DFT results

BaHoIO6 in P312 / r²SCAN shifted to the HSE06 gap / refractive index at long wavelengths: 1.77 / electronic permittivity: 3.14 / refractive index at 589 nm: 1.80 / birefringence at long wavelengths: 0.052 / birefringence at 589 nm: 0.056 / Abbe number: 43
hafnium(IV) fluoride in P21/c / r²SCAN shifted to the HSE06 gap / refractive index at long wavelengths: 1.59 / electronic permittivity: 2.53 / refractive index at 589 nm: 1.60 / birefringence at long wavelengths: 0.015 / birefringence at 589 nm: 0.016 / Abbe number: 92; vs experiment: HfF4 (C2/c): size of the birefringence 0.04 (at 589 nm)
MnPtTiO6 (manganese platinum titanium oxide) in P-31c / r²SCAN+U shifted to the HSE06 gap / refractive index at long wavelengths: 2.89 / electronic permittivity: 8.33 / refractive index at 589 nm: 3.34 / birefringence at long wavelengths: 0.030 / birefringence at 589 nm: 0.078 / onset of direct absorption at 1 per μm: 2.32 eV
C11H20AuClN4O in P-1 / r²SCAN+rVV10 shifted to the HSE06 gap / refractive index at long wavelengths: 1.75 / electronic permittivity: 3.07 / refractive index at 589 nm: 1.79 / birefringence at long wavelengths: 0.198 / birefringence at 589 nm: 0.221 / Abbe number: 24